Simulation summary

1. Y2Ni4PtGe3 (P-4m2): r2SCAN width of hyperbolic range 0.00 eV, mean interband ε2 from 800 to 2500 nm 32
2. Ti3Nb2Pd intermetallic (No. 123): r2SCAN electrons per atom (filled shells, Ti 3d) 2.8, band centre from the Fermi level (filled shells, Ti 3d) -1.43 eV, electrons per atom (filled shells, Nb 4d) 4.5, band centre from the Fermi level (filled shells, Nb 4d) -1.62 eV, electrons per atom (filled shells, Pd 4d) 9.2, band centre from the Fermi level (filled shells, Pd 4d) -3.91 eV
3. AgAlP2S6 (No. 43): r²SCAN shifted to the HSE06 gap refractive index at 589 nm (along a) 2.31, refractive index at 589 nm (along b) 2.41, refractive index at 589 nm (along c) 2.55
4. barium gallium germanide (Ba5Ga2Ge7) (No. 12): r2SCAN volume 29 Å³ per atom